Calculations on monoclinic Hg8S6TeSe (space group Cm) with Stillinger-Weber (force field) yield a cell volume (32 atoms) of 845.6 Å³.

Calculations on orthorhombic RbCrZrF7 (space group Cmcm) with r2SCAN+U yield a cell volume (Z = 4) of 611.2 Å³ and a volume per atom of 15.28 Å³.

With r2SCAN, we obtain for tetragonal Cu3PtGa4 (space group P4/mmm) a cell volume (8 atoms) of 110.9 Å³ and a volume per atom of 13.86 Å³.

Calculations on ZrNi3 (space group P63/mmc) with r2SCAN yield a cell volume of 205.0 Å³, a number of atoms in the cell of 16 and a volume per atom of 12.81 Å³.

Calculations on tetragonal RbCuO (space group I4/mmm) with r2SCAN+U yield a cell volume (24 atoms) of 522.0 Å³.

Calculations on tetragonal YNi2Si2 (space group I4/mmm) with PBEsol yield a cell volume of 145.5 Å³, a number of atoms in the cell of 10 and a volume per atom of 14.55 Å³.

Calculations on KLiCdSe2 (space group P3m1) with r2SCAN yield a cell volume (Z = 1) of 131.5 Å³.

With r2SCAN, we obtain for orthorhombic Al4Si3O12 (space group Pnma) a cell volume of 751.6 Å³ and a number of atoms in the cell of 76.

With HSE12, we obtain for YNiSi2 (space group R-3m) a cell volume (hexagonal axes) of 195.5 Å³ and a number of formula units Z of 3.

Calculations on monoclinic Ti2GaSeS2 (space group C2) with PBE yield a cell volume of 209.5 Å³ and a number of formula units Z of 2.

Calculations on orthorhombic HfTi2Cr (space group Immm) with HSE06 yield a cell volume (Z = 2) of 135.5 Å³ and a volume per atom of 16.93 Å³.

Calculations on hexagonal RbTlS (space group P63/mmc) with HSEsol yield a cell volume (6 atoms) of 174.1 Å³.

Calculations on tetragonal AlB2N3 (space group I-4m2) with LDA yield a cell volume (12 atoms) of 85.70 Å³.

Calculations on rhombohedral Ag3Mg2SbO6 (space group R-3c) with r2SCAN yield a cell volume (hexagonal axes) of 929.5 Å³ and a number of formula units Z of 6.

With GFN1-xTB (tight binding), we obtain for Ti2CN (space group P-3m1) a cell volume of 114.2 Å³, a number of atoms in the cell of 12 and a volume per atom of 9.521 Å³.

With r2SCAN, we obtain for rhombohedral CaLaMg2Au4 (space group R-3m) a cell volume (hexagonal axes, 24 atoms) of 543.6 Å³.

Calculations on tetragonal Li5PS (space group P4/mmm) with r2SCAN+D3(BJ)-ATM yield a cell volume of 96.34 Å³, a number of atoms in the cell of 7 and a volume per atom of 13.76 Å³.

With HSE06, we obtain for rhombohedral Al6WO12 (space group R-3) a cell volume (hexagonal axes, Z = 6) of 1008 Å³.

With r2SCAN, we obtain for Mn4GaAlC2 (space group P-6m2) a cell volume of 90.40 Å³, a number of formula units Z of 1 and a volume per atom of 11.30 Å³.

Calculations on cubic LiCu3TiS4 (space group P-43m) with r2SCAN yield a cell volume of 164.1 Å³ and a number of atoms in the cell of 9.

Calculations on orthorhombic Ta6V2Pd (space group Immm) with PBEsol yield a cell volume of 293.6 Å³ and a number of atoms in the cell of 18.

Calculations on tetragonal In4GaSb5 (space group I-4) with HSE06 yield a cell volume (20 atoms) of 675.0 Å³.

Calculations on monoclinic Na2MgGeO4 (space group P2/m) with r2SCAN+U yield a cell volume of 81.60 Å³ and a number of formula units Z of 1.

With r2SCAN, we obtain for FeZn (space group P4/mmm) a cell volume of 25.02 Å³ and a number of atoms in the cell of 2.

Calculations on tetragonal LaPdGe3 (space group I4mm) with r2SCAN yield a cell volume (Z = 2) of 203.0 Å³.

Calculations on rhombohedral COS (space group R3m) with HSE06+D3 yield a cell volume (hexagonal axes, 9 atoms) of 205.8 Å³.

With PBEsol, we obtain for MgRuAl (space group Pmmm) a cell volume of 54.20 Å³ and a number of formula units Z of 1.

Calculations on CrB-type NbB with MACE-MPA-0 (machine-learned potential) yield a cell volume (8 atoms) of 92.38 Å³.

Calculations on Mg2ZrO4 (space group C2/m) with r2SCANh yield a cell volume (14 atoms) of 179.3 Å³.

With HSE06, we obtain for rhombohedral MgLa2HfO6 (space group R-3) a cell volume (hexagonal axes, Z = 3) of 391.5 Å³.

Calculations on monoclinic CGeSi3 (space group C2/m) with r2SCAN yield a cell volume (Z = 4) of 327.4 Å³.

With MEAM (force field), we obtain for monoclinic Co2Cu (space group C2/m) a cell volume of 137.7 Å³ and a number of atoms in the cell of 12.